First-principles data

| crystal | space group | functional | atomic volume [Å³/atom] |
|---|---|---|---|
| monoclinic Sr2ScSbO6 | C2/m | GAM | 13.4 |